Computed values

[r2SCAN+rVV10] Cs3AuHCl (space group No. 11): formation energy = -0.92 eV/atom
[r2SCAN+U] V2W3O14 (space group No. 59): formation energy = -2.21 eV/atom
[r2SCAN+U] NaCoAsO4 (space group No. 148): formation energy = -1.65 eV/atom
[DFT (r2SCAN)] KTa50Te10 (space group I4/m): formation energy = -0.13 eV/atom
[HSE06+D3(BJ)] B3N2As (space group No. 155): formation energy = -0.54 eV/atom
[PET-OMat-S (machine-learned potential)] Pt2Ni3 (space group No. 139): formation energy = -0.02 eV/atom
[r2SCAN+U] CsCePdCl6 (space group No. 5): formation energy = -1.90 eV/atom
[DFT (r2SCAN)] CrFe2Ru (space group No. 119) (remark: doubtful): formation energy = 0.14 eV/atom